[DFT-r2SCAN] AgPd₅Zn₆ in Cmmm, #65: interband ε2 at 3 eV = 7.7, interband ε2 at 5 eV = 6.4
[DFT-r2SCAN] Ir₅Pt in Cmmm, #65: interband ε2 at 0.5 eV = 205, interband ε2 at 0.75 eV = 99, interband ε2 at 1 eV = 58, interband ε2 at 1.25 eV = 44, interband ε2 at 1.5 eV = 37, interband ε2 at 2 eV = 34
[DFT-r2SCAN] Al₈Sc₃Y in P3m1, #156: interband ε2 at 0.5 eV = 71, interband ε2 at 0.75 eV = 39, interband ε2 at 1 eV = 38, interband ε2 at 1.25 eV = 24, interband ε2 at 1.5 eV = 23, interband ε2 at 2 eV = 27
[DFT-r2SCAN] Hf6ZrNb in Amm2: interband ε2 at 0.5 eV = 86, interband ε2 at 0.75 eV = 65, interband ε2 at 1 eV = 47, interband ε2 at 1.25 eV = 39, interband ε2 at 1.5 eV = 34, interband ε2 at 2 eV = 22
[DFT-r2SCAN] CrMnCuAu in I-4m2: interband ε2 at 3 eV = 19, interband ε2 at 5 eV = 6.4
[DFT-r2SCAN] LaNSnY₂ in P4/mmm, #123: interband ε2 at 0.5 eV = 1.7, interband ε2 at 0.75 eV = 11, interband ε2 at 1 eV = 28, interband ε2 at 1.25 eV = 25, interband ε2 at 1.5 eV = 14, interband ε2 at 2 eV = 6.8
[DFT-r2SCAN] GaZn₂Zr₃ in Cmmm, #65: interband ε2 at 0.5 eV = 56, interband ε2 at 0.75 eV = 47, interband ε2 at 1 eV = 39, interband ε2 at 1.25 eV = 27, interband ε2 at 1.5 eV = 21, interband ε2 at 2 eV = 18
[DFT-r2SCAN] Ni₆Si₄Zr in P6̄m2, #187: interband ε2 at 3 eV = 14, interband ε2 at 5 eV = 10
[DFT-r2SCAN] PScTe in Pnma, #62: interband ε2 at 0.5 eV = 13, interband ε2 at 0.75 eV = 9.0, interband ε2 at 1 eV = 6.8, interband ε2 at 1.25 eV = 13, interband ε2 at 1.5 eV = 17, interband ε2 at 2 eV = 18
[DFT-r2SCAN] Ni₃Sc₂Zn in P6₃/mmc, #194: interband ε2 at 0.5 eV = 55, interband ε2 at 0.75 eV = 47, interband ε2 at 1 eV = 44, interband ε2 at 1.25 eV = 36, interband ε2 at 1.5 eV = 35, interband ε2 at 2 eV = 23
[DFT-r2SCAN] BCrV in Pnma, #62: interband ε2 at 3 eV = 26, interband ε2 at 5 eV = 11
[DFT-r2SCAN] CSbSc₂ in P6₃/mmc, #194: interband ε2 at 3 eV = 8.6, interband ε2 at 5 eV = 7.5
[DFT-r2SCAN] LuNiOsSi₂ in I4̄m2, #119: interband ε2 at 3 eV = 10, interband ε2 at 5 eV = 8.7
[DFT-r2SCAN] Mg2IrGe2 in C2/m: interband ε2 at 0.5 eV = 58, interband ε2 at 0.75 eV = 40, interband ε2 at 1 eV = 25, interband ε2 at 1.25 eV = 19, interband ε2 at 1.5 eV = 17, interband ε2 at 2 eV = 15
[DFT-r2SCAN] PdSbSc in P6₃mc, #186: interband ε2 at 3 eV = 15, interband ε2 at 5 eV = 9.0
[DFT-r2SCAN] MgPtRuSn in Pmmm, #47: interband ε2 at 3 eV = 16, interband ε2 at 5 eV = 8.5
[r²SCAN+rVV10] RhPtBi4 in P21/c: interband ε2 at 0.5 eV = 57, interband ε2 at 0.75 eV = 27, interband ε2 at 1 eV = 38, interband ε2 at 1.25 eV = 49, interband ε2 at 1.5 eV = 39, interband ε2 at 2 eV = 35
[DFT-r2SCAN] Zr6AgO in P-1: interband ε2 at 3 eV = 14, interband ε2 at 5 eV = 7.0
[DFT-r2SCAN] CuGdRu in Imma, #74: interband ε2 at 3 eV = 17, interband ε2 at 5 eV = 8.4
[DFT-r2SCAN] InScZn₂ in P4/mmm, #123: interband ε2 at 3 eV = 13, interband ε2 at 5 eV = 10
[DFT-r2SCAN] HfMnRhZr in F4̄3m, #216: interband ε2 at 0.5 eV = 67, interband ε2 at 0.75 eV = 48, interband ε2 at 1 eV = 38, interband ε2 at 1.25 eV = 35, interband ε2 at 1.5 eV = 30, interband ε2 at 2 eV = 24
[DFT-r2SCAN] Ge₃La₂MgRh₄ in P4̄m2, #115: interband ε2 at 3 eV = 13, interband ε2 at 5 eV = 7.2
[DFT-r2SCAN] Ga₂Ir₂Sr in P4/nmm, #129: interband ε2 at 0.5 eV = 52, interband ε2 at 0.75 eV = 33, interband ε2 at 1 eV = 31, interband ε2 at 1.25 eV = 26, interband ε2 at 1.5 eV = 25, interband ε2 at 2 eV = 23
[DFT-r2SCAN] YMg11Zn in C2/m: interband ε2 at 3 eV = 6.3, interband ε2 at 5 eV = 1.3